Computed values

GdP2S7Tl2 [C2/m] by r2SCAN+rVV10 -> electron effective mass along [010] 0.75 m_0, electron effective mass at 4° from the normal to the ab plane 1.5 m_0, me* (4° from [100]) 4.6 m_0
KNpCl5 [C2/c] by r2SCAN+rVV10 -> me* at 3° from c 22 m_0
lead magnoniobate (Pb3MgNb2O9) [Cm] by r2SCAN -> me* along a 0.52 m_0, electron effective mass along [010] 1.9 m_0, electron mass parallel to the c-axis 16 m_0
GdSb3Sr3 [Cc] by r2SCAN+rVV10 -> electron effective mass along [010] 1.0 m_0, electron effective mass at 17° from the normal to the bc plane 1.2 m_0, me* at 17° from c 2.5 m_0
BiCl8KPb2 [P2/m] by r2SCAN+rVV10 -> effective mass of electrons in the [101] direction 0.26 m_0, electron effective mass along [010] 3.7 m_0, effective mass of electrons in the [10−1] direction 4.6 m_0
CsNa2P [Pmmn] by r2SCAN+rVV10 -> electron mass parallel to the c-axis 0.16 m_0, me* along a 0.19 m_0, electron effective mass along [010] 0.22 m_0
CaCl6K4 [R-3c] by r2SCAN+rVV10 -> me* in the ab plane 0.48 m_0, electron mass parallel to the c-axis 0.44 m_0
AuCuIn2S4 [Fmm2] by r2SCAN -> me* along a 0.17 m_0, electron mass parallel to the c-axis 0.25 m_0, electron effective mass along [010] 0.36 m_0
C26H30N8O6S2 [P-1] by r2SCAN+rVV10 -> electron effective mass me* at 15° to [1−10] 11 m_0, electron effective mass me* at 6° to [110] 15 m_0
Br5CdKMn [C2/c] by r2SCAN+U+rVV10 -> electron effective mass me* at 13° to [10−1] 0.41 m_0, electron effective mass along [010] 0.56 m_0, electron effective mass me* at 17° to [101] 0.58 m_0
strontium metaphosphate (SrP2O6) [P-1] by r2SCAN -> electron effective mass at 5° from the normal to the ac plane 0.50 m_0, electron effective mass me* at 8° to [101] 0.52 m_0, me* (17° from [100]) 0.56 m_0
O6Sc2TiV [R3] by r2SCAN+U -> me* in the ab plane 15 m_0, electron mass parallel to the c-axis 28 m_0